Calculated properties

BaLaLiS$_{3}$ in Pnma, No. 62 by r2SCAN shifted to the HSE06 gap → real part of the refractive index for E ∥ a at 589 nm 2.43, index of refraction along b at a wavelength of 589 nm 2.41, refractive index for 589 nm light polarised parallel to the c-axis 2.44
HgMgTe$_{2}$ in Pmn2$_{1}$, No. 31 by HSE06+SOC → intrinsic a-axis conductivity per unit relaxation time (σ$_{a}$/τ) at T = 600 K 6.5e-05 ×10¹⁸ per Ω m s, intrinsic a-axis conductivity per unit relaxation time (σ$_{a}$/τ) at T = 900 K 0.0048 ×10¹⁸ per Ω m s, conductivity-to-relaxation-time ratio (undoped, b direction, 600 K) 4e-05 ×10¹⁸ per Ω m s, conductivity-to-relaxation-time ratio (undoped, b direction, 900 K) 0.0030 ×10¹⁸ per Ω m s, σ$_{cc}$/τ at zero doping and T = 600 K 4.2e-05 ×10¹⁸ per Ω m s, σ$_{cc}$/τ at zero doping and T = 900 K 0.0032 ×10¹⁸ per Ω m s
AgCu$_{3}$O$_{2}$ in R$\bar{3}$m, No. 166, Cu self-interstitial, defect formation energy minimized over growth conditions by r2SCAN with HSE06 band edges → ΔE$_{f}$(q = 0) with the Fermi energy at the VBM 1.66 eV
Li$_{2}$PtSb in F$\bar{4}$3m, No. 216, (110) face, Li$_{2}$PtSb termination above Li$_{2}$PtSb by r2SCAN → work function φ 4.09 eV
BaMgBiSb in I4/mmm by r2SCAN+rVV10 → bulk modulus B$_{0}$ 37 GPa
FePPt in P4/nmm, No. 129 by r2SCAN → stiffness matrix element C$_{11}$ 223 GPa, stiffness matrix element C$_{12}$ 112 GPa, stiffness matrix element C$_{13}$ 99.9 GPa, stiffness matrix element C$_{33}$ 291 GPa, stiffness matrix element C$_{44}$ 13.0 GPa, stiffness matrix element C$_{66}$ 74.8 GPa
EuCr2As2 in I4/mmm by r2SCAN → occupation n_5d per Eu atom 1.6, occupation n_4f per Eu atom 6.8, DOS-weighted average of E − E$_{F}$ over occupied Eu 4f states -0.46 eV, occupation n_3d per Cr atom 5.0, DOS-weighted average of E − E$_{F}$ over occupied Cr 3d states -2.01 eV, occupation n_4s per As atom 1.5
Cl$_{5}$MoTl in P$\bar{1}$, No. 2 by r2SCAN+U+rVV10 → total magnetic moment per atom 0.29 Bohr magnetons per atom